Task: estimate the DFT-HSE06 result for Al on the Si site (AlSi) in beta-K2SO4-type dibarium silicate.
Answer: transition level above valence band (0/-1) 1.00 eV and transition level below conduction band (0/-1) 5.42 eV

Q: What does DFT-r2SCAN give for CaGe4O9 (C2) (remark: signs depend on the cell's orientation)?
A: The Pockels coefficient (r22) is -3.09 pm/V, the Pockels coefficient (r61) is -1.74 pm/V, the Pockels coefficient (r41) is 0.89 pm/V, the Pockels coefficient (r32) is -0.87 pm/V, the Pockels coefficient (r12) is -0.46 pm/V and the Pockels coefficient (r63) is -0.33 pm/V.

Task: estimate the DFT-r2SCAN result for KFeInH6 (P312).
Answer: electron density of states mass 2.0 m_e, effective density of conduction states at 300 K 7e+19 per cm³, distance to the next conduction band 1.43 eV, hole mass 12 m_e, hole density of states mass 18 m_e and effective density of valence states at 300 K 1.9e+21 per cm³

Task: estimate the DFT-r2SCAN result for the Si-vacancy pair (SiHf–VZr) in hafnium zirconate (Pc) (modeled as an ordered alloy) (remark: the host may rearrange around Si_Hf–v_Zr(-1); Si_Hf–v_Zr(-4) may not be converged; Si_Hf–v_Zr can rearrange into a lower defect).
Answer: transition level above valence band (-1/-4) 0.83 eV

Task: estimate the DFT-r2SCAN result for Ba2RuO2Se2 (C2/m).
Answer: highest phonon frequency 635 cm-1, mean phonon frequency 200 cm-1, Debye temperature of the mean phonon frequency 383 K, widest phonon gap 116 cm-1, zero point energy 37.2 meV/atom and isochoric specific heat at 298 K 0.279 J/(g K)

Task: estimate the DFT-r2SCAN result for the 119Sn Mössbauer spectrum of InSn (P4/mmm).
Answer: isomer shift against CaSnO3 or SnO2 (Sn) 2.82 mm/s, quadrupole splitting (Sn) -0.51 mm/s, field gradient Vzz (Sn) 6.11 ×10²¹ V/m² and field gradient's asymmetry (Sn) 0.00

Task: estimate the AMSET without the carriers' screening of phonons (r2SCAN's bands fitted to HSE06's, with spin-orbit coupling) result for stannite Cu2ZnSiTe4 (I-42m).
Answer: mobility of holes at 600 K by AMSET 131 cm²/(V s), peak power factor with holes at 600 K by AMSET 31.0 μW/(cm K²), Seebeck coefficient with 10¹⁹ holes per cm³ at 600 K by AMSET 344 μV/K, peak figure of merit with holes at 600 K for an assumed lattice 1.06, mobility of holes at 600 K by AMSET along the second-best axis 130 cm²/(V s) and rate at which polar phonons scatter holes in the pure crystal at 600 K 27.1 per ps

Q: What does B3LYP give for AgAu18Al17S36 (P-3m1)?
A: The theoretical band gap with spin-orbit coupling is 1.25 eV, the density is 5.91 g/cm³ and the energy above competing phases is 62 meV/atom.

Task: estimate the r2SCAN+rVV10 result for Pnma SrV2O6(001) on P3121 GeO2(10-11).
Answer: shortest distance across 1.77 Å

Q: What does DFT-r2SCAN give for FeAl2Se3S (P1) (T = 600 K)?
A: The median free path (heat carriers) is 48 nm, the median speed (heat carriers) is 2.6 km/s and the median lifetime (heat carriers) is 17 ps.

Q: What does DFT-r2SCAN give for ScInF6 (R-3)?
A: The volume is 15 Å³ per atom.

Task: estimate the r2SCAN with HSE06 band edges result for a Ba vacancy (VBa) in 1:2 ordered perovskite barium magnesium niobium oxide (Wyckoff position 2d (1/3, 2/3, 0.33)).
Answer: transition level above valence band (+2/+1) 0.36 eV, transition level below conduction band (+2/+1) 3.91 eV, transition level above valence band (-1/-2) 0.75 eV and transition level below conduction band (-1/-2) 3.52 eV